DFT results

r2SCAN meta-GGA predicts that LiH₂PO₃ (No. 33) (temperature: 300 K) has a constant-volume heat capacity of 2.10 MJ/(m³ K).
r2SCAN meta-GGA predicts that alpha-Cu₂As₂O₇ (temperature: 300 K) has a constant-volume heat capacity of 2.43 MJ/(m³ K).
r2SCAN meta-GGA predicts that CsMn(CN)₃ (No. 225) (temperature: 600 K) has a constant-volume heat capacity of 2.20 MJ/(m³ K).
r2SCAN meta-GGA gives Sr₃Co(CN)₃ (No. 176) (temperature: 300 K) a constant-volume heat capacity of 1.74 MJ/(m³ K).
r2SCAN meta-GGA gives ekanite (Ca₂ThSi₈O₂₀) (temperature: 300 K) a constant-volume heat capacity of 1.97 MJ/(m³ K).
r2SCAN meta-GGA gives α-BBO (BaB₂O₄) (temperature: 300 K) a constant-volume heat capacity of 1.77 MJ/(m³ K).
r2SCAN meta-GGA gives Ce₂(CN₂)NCl (No. 65) (temperature: 600 K) a constant-volume heat capacity of 2.12 MJ/(m³ K).
r2SCAN meta-GGA predicts that Y₂Mo₄O₁₅ (No. 14) (temperature: 300 K) has a constant-volume heat capacity of 1.94 MJ/(m³ K).